Calculated properties

r2SCAN gives Co9Si4B2 in I-42m a formation energy of -0.34 eV/atom. r2SCAN predicts that Sc5CSe5 in C2/m has a formation energy of -1.71 eV/atom. PBEsol gives LiOsCl6 in P-1 a formation energy of -0.81 eV/atom. RPA@r2SCAN predicts that VMnCo6 in P-6m2 (remark: doubtful: it includes the strain energy of another functional's geometry) has a formation energy of 0.04 eV/atom. r2SCAN gives La2Pt3AgAs4 in P-4m2 a formation energy of -0.95 eV/atom. r2SCAN+rVV10 predicts that Ba2AuP2 in C2/m has a formation energy of -1.07 eV/atom. HSE06 gives CsRbBr2Cl4 in P-3m1 (3 + 3 superlattice) a formation energy of -1.11 eV/atom. r2SCAN+rVV10 predicts that Ca3PbTe4 in Pmmm has a formation energy of -1.55 eV/atom. r2SCAN+rVV10 predicts that CsLiSrCl4 in P21/m has a formation energy of -2.52 eV/atom. AM05 gives Ni3GaSi2 in P6/mmm a formation energy of -0.55 eV/atom. r2SCAN+U gives NaMgUCl6 in P-31c a formation energy of -2.16 eV/atom. r2SCAN+rVV10 gives Sb3AsSeS2 in Cm a formation energy of -0.06 eV/atom. r2SCAN+rVV10 predicts that C7H16N6O3 in P-1 has a formation energy of -0.33 eV/atom. r2SCAN predicts that Zn3CdHfO6 in R3m has a formation energy of -1.84 eV/atom. rVV10 gives chalcopyrite ZnSnP2 in I-42d a formation energy of -0.21 eV/atom. Experiment gives ZnSnP2 (I-42d) a formation enthalpy of -86.6 kJ/mol, or -0.224 eV/atom. PET-MAD-S 1.6 (machine-learned potential) gives LiCdIrH6 in F-43m a formation energy of -0.26 eV/atom.